Bi2MoO6 (Pca21); Meep, on r2SCAN+U with the gap of HSE06; wire-grid extinction ratio at 248 nm: 27.1 dB; wire-grid transmittance at 248 nm: 41 %